Computed values

Within SevenNet-0 (machine-learned potential), Ti2N2O (space group Cmc21) is found to have a cell volume of 329.7 Å³ and a number of formula units Z of 4. Within DFT-r2SCAN, Co3Zn (space group P4/mmm) is found to have a conventional cell volume (Z = 1) of 45.72 Å³. Within DFT-r2SCAN, Fe2AlSn (space group P-3m1) is found to have a unit-cell volume of 1292 Å³, a number of formula units Z of 20 and a volume per atom of 16.15 Å³. InGaO3 (space group R-3) was studied in PW91, where its unit cell volume (hexagonal axes, 30 atoms) equals 348.3 Å³. Within DFT (LDA), Sc3WRu4 (space group P4/mmm) is found to have a volume of the unit cell (8 atoms) of 121.7 Å³ and a volume per atom of 15.21 Å³. Within DFT-r2SCAN, CsKZrF6 (space group P312) is found to have a unit cell volume of 208.4 Å³ and a number of atoms in the cell of 9. Within DFT-PBEsol, Ga3P2Sb (space group Cm) is found to have a unit cell volume (Z = 4) of 545.0 Å³. Within HISS, CoSi (space group Pnma) is found to have a unit cell volume of 87.23 Å³ and a number of atoms in the cell of 8. Bi2O3 (space group I-43d) was studied in DFT-r2SCAN, where its unit cell volume equals 874.4 Å³ and its number of atoms in the cell equals 40. Within DFT-r2SCAN, monazite-type PbSeO4 is found to have a unit cell volume of 362.1 Å³ and a number of formula units Z of 4. Within DFT (LDA), BiBr3 (space group C2/m) is found to have a unit cell volume of 497.7 Å³ and a number of formula units Z of 4. Within DFT-PBEsol, HfZrO4 (space group Pmmn) is found to have a cell volume V of 131.2 Å³ and a number of atoms in the cell of 12. Zn4S3Se (space group P-4m2) was studied in CHGNet 0.3.0 (machine-learned potential), where its volume of the unit cell equals 167.9 Å³ and its number of atoms in the cell equals 8. Within revPBE, BiSH (space group P4/nmm) is found to have a volume of the conventional unit cell of 104.5 Å³ and a number of atoms in the cell of 6. MnFe3Co2Ni4 (space group Pmm2) was studied in DFT-r2SCAN (remark: doubtful), where its cell volume equals 113.6 Å³ and its number of atoms in the cell equals 10. Within r2SCAN+rVV10, Cs2Ba4Ag2Au21 (space group C2/m) is found to have a cell volume V of 1377 Å³ and a number of formula units Z of 2. Fr6H2Br3Cl (space group Cm) was studied in PET-MAD-S 1.6+D3(BJ) (machine-learned potential), where its unit-cell volume equals 986.6 Å³ and its number of atoms in the cell equals 24. 4H-SiC was studied in DFT-PBEsol, where its cell volume (Z = 4) equals 82.67 Å³. Within MACE-MPA-0 (machine-learned potential), AgAuTa2S6 (space group C2/m) is found to have a conventional cell volume of 380.3 Å³ and a number of atoms in the cell of 20. anatase-type SnO2 was studied in DFT-PBEsol, where its unit cell volume (Z = 4) equals 164.9 Å³. Cu2Cd3HgGa2Se8 (space group C2) was studied in PET-OMat-S (machine-learned potential), where its unit-cell volume equals 836.8 Å³ and its number of atoms in the cell equals 32. SrCuIn2Ge (space group I4mm) was studied in PET-MAD-S 1.6 (machine-learned potential), where its unit-cell volume equals 228.5 Å³ and its number of formula units Z equals 2. face-centered cubic Tc was studied in DFT-r2SCAN, where its conventional cell volume equals 56.95 Å³, its number of atoms in the cell equals 4 and its volume per atom equals 14.24 Å³. Hf2TiS6 (space group C2/m) was studied in MACE-MPA-0+D3(BJ) (machine-learned potential), where its volume of the conventional unit cell (18 atoms) equals 371.7 Å³.